Compound & Space group & System & Functional & Result & expt. \\
\hline
rhombohedral Sc$_4$Ni$_2$Rh & R$\bar{3}$m & - & DFT-r2SCAN & energy above hull 36 meV/atom; cohesive energy 4.96 eV/atom; states at Fermi level 0.49 per eV per atom; unenhanced Sommerfeld coefficient 8.05 mJ/(mol K²); density 5.33 g/cm³ & - \\
cubic CoNiBe$_2$ & Fm$\bar{3}$m & - & r²SCAN, harmonic & ratio of the lowest phonon gap's upper edge to its lower (1 if there is no gap) by r2SCAN 1.69; zero-point energy by r2SCAN 68.9 meV per atom; vibrational entropy at 298 K by r2SCAN 66.0 J/(mol K) & - \\
cubic ZrN & - & - & PET-MAD corrected by r²SCAN, by thermodynamic integration & melting point 3799 K; heat of fusion by a potential corrected by DFT 126.0 kJ/mol; change of volume on melting by a potential corrected by DFT 26.3 % & melting point = 2980 °C, or 3253 K (approximate) \\
cubic Pd$_6$BBi$_2$ (111) surface & Fm$\bar{3}$m & d$_{slab}$ = 4.8 Å & PBEsol+DMFT & electronic heat capacity coefficient γ 17.010 mJ/(mol K²) & - \\
tetragonal Pd$_4$CuAgAu$_2$ & P4/mmm & - & DFT-r2SCAN & energy above hull 21 meV/atom; cohesive energy 3.84 eV/atom; states at Fermi level 0.49 per eV per atom; unenhanced Sommerfeld coefficient 9.20 mJ/(mol K²); density 13.32 g/cm³; formation energy with spin-orbit coupling -0.096 eV/atom & - \\
orthorhombic Nb$_2$Si$_2$CGe$_3$ & Cmm2 & - & PBEsol+DMFT & electronic heat capacity coefficient γ 12.496 mJ/(mol K²) & - \\
triclinic Sc$_{13}$Ni$_2$ & P$\bar{1}$ & - & DFT-r2SCAN & energy above hull 85 meV/atom; cohesive energy 4.16 eV/atom; states at Fermi level 0.96 per eV per atom; unenhanced Sommerfeld coefficient 33.9 mJ/(mol K²); density 3.45 g/cm³ & - \\
tetragonal HfTiN$_2$ & I4$_1$/amd & - & DFT-r2SCAN & vibrational entropy (50 K) 3.6 J/(mol K); vibrational entropy (100 K) 18.4 J/(mol K); vibrational entropy (200 K) 50.4 J/(mol K); vibrational entropy (298 K) 78.0 J/(mol K); vibrational entropy (600 K) 138.4 J/(mol K); vibrational entropy (1000 K) 187.2 J/(mol K) & - \\
C15 HfW2 & Fd-3m & - & DFT-r2SCAN & energy above hull 0.0 meV/atom; cohesive energy 7.60 eV/atom; states at Fermi level 0.36 per eV per atom; unenhanced Sommerfeld coefficient 2.55 mJ/(mol K²); density 16.61 g/cm³; formation energy with spin-orbit coupling -0.157 eV/atom & density = 17.03 g/cm³ (Cu2Mg type) \\
rhombohedral Nb$_4$VSn$_2$ (0001) surface & R$\bar{3}$m & d$_{slab}$ = 13.1 Å & PBEsol+DMFT & electronic heat capacity coefficient γ 20.727 mJ/(mol K²) & - \\
tetragonal La$_2$RhNiB$_2$N$_2$ & P$\bar{4}$m2 & - & PBEsol+DMFT & electronic heat capacity coefficient γ 6.160 mJ/(mol K²) & - \\
Li$_2$WO$_4$-I & - & - & DFT-r2SCAN & vibrational entropy (50 K) 14.0 J/(mol K); vibrational entropy (100 K) 38.5 J/(mol K); vibrational entropy (200 K) 90.3 J/(mol K); vibrational entropy (298 K) 135.1 J/(mol K); vibrational entropy (600 K) 235.2 J/(mol K); vibrational entropy (1000 K) 318.5 J/(mol K) & standard entropy = 113 J/(mol K) (hexagonal, 298 K) \\
monoclinic Hf$_2$TiPd$_4$Sb$_4$ & Pm & - & DFT-r2SCAN & energy above hull 91 meV/atom; cohesive energy 4.63 eV/atom; states at Fermi level 0.17 per eV per atom; unenhanced Sommerfeld coefficient 4.4 mJ/(mol K²); density 9.85 g/cm³; formation energy with spin-orbit coupling -0.625 eV/atom & - \\
Ba3Rh4Zn4 & I-43m & - & DFT-r2SCAN & energy above hull 0.0 meV/atom; cohesive energy 3.49 eV/atom; states at Fermi level 0.07 per eV per atom; unenhanced Sommerfeld coefficient 1.8 mJ/(mol K²); density 7.36 g/cm³ & - \\
tetragonal Ta$_4$Mn & I4/m & - & PBEsol+DMFT & electronic heat capacity coefficient γ 10.490 mJ/(mol K²) & - \\
hexagonal Hf$_2$RuAl$_3$ & P6$_3$/mmc & - & DFT-r2SCAN & energy above hull 0.0 meV/atom; cohesive energy 5.62 eV/atom; states at Fermi level 0.58 per eV per atom; unenhanced Sommerfeld coefficient 8.22 mJ/(mol K²); density 8.94 g/cm³; formation energy with spin-orbit coupling -0.657 eV/atom & - \\
cubic Ta$_2$Co$_6$B (111) surface & Fm$\bar{3}$m & d$_{slab}$ = 12.7 Å & PBEsol+DMFT & electronic heat capacity coefficient γ 44.847 mJ/(mol K²) & - \\
orthorhombic CaPd$_5$Sb$_3$ & Cmcm & - & DFT-r2SCAN & energy above hull 58 meV/atom; cohesive energy 3.94 eV/atom; states at Fermi level 0.40 per eV per atom; unenhanced Sommerfeld coefficient 8.37 mJ/(mol K²); density 8.24 g/cm³; formation energy with spin-orbit coupling -0.580 eV/atom & - \\
cubic PdAsSe & P2$_1$3 & - & DFT-r2SCAN & energy above hull 0.0 meV/atom; cohesive energy 3.55 eV/atom; states at Fermi level 0.52 per eV per atom; unenhanced Sommerfeld coefficient 3.66 mJ/(mol K²); density 7.46 g/cm³ & PdAsSe (kalungaite, Pa-3): density = 7.59 g/cm³ (calculated from X-ray cell, natural mineral) \\
orthorhombic BaSc$_2$S$_4$ & Pnma & - & DFT-r2SCAN & vibrational entropy (50 K) 14.7 J/(mol K); vibrational entropy (100 K) 58.1 J/(mol K); vibrational entropy (200 K) 142.1 J/(mol K); vibrational entropy (298 K) 203.0 J/(mol K); vibrational entropy (600 K) 319.2 J/(mol K); vibrational entropy (1000 K) 407.4 J/(mol K) & - \\
LaTi2Sn & Cmcm & - & DFT-r2SCAN & energy above hull 59 meV/atom; cohesive energy 4.57 eV/atom; states at Fermi level 0.50 per eV per atom; unenhanced Sommerfeld coefficient 4.68 mJ/(mol K²); density 5.96 g/cm³; formation energy with spin-orbit coupling -0.436 eV/atom & - \\
cubic Lu$_4$NiGa$_{12}$ & Im$\bar{3}$m & - & DFT-r2SCAN & energy above hull 0.0 meV/atom; cohesive energy 3.84 eV/atom; states at Fermi level 0.16 per eV per atom; unenhanced Sommerfeld coefficient 6.5 mJ/(mol K²); density 8.97 g/cm³ & - \\
rhombohedral Sc$_8$SbAs$_3$Te$_4$ & R$\bar{3}$m & - & DFT-r2SCAN & energy above hull 47 meV/atom; cohesive energy 4.71 eV/atom; states at Fermi level 0.47 per eV per atom; unenhanced Sommerfeld coefficient 17.8 mJ/(mol K²); density 5.34 g/cm³; formation energy with spin-orbit coupling -1.427 eV/atom & - \\
Nb6FeIr & Pm-3 & - & DFT-r2SCAN & energy above hull 11 meV/atom; cohesive energy 6.54 eV/atom; states at Fermi level 0.84 per eV per atom; unenhanced Sommerfeld coefficient 15.92 mJ/(mol K²); density 9.92 g/cm³; formation energy with spin-orbit coupling -0.247 eV/atom & - \\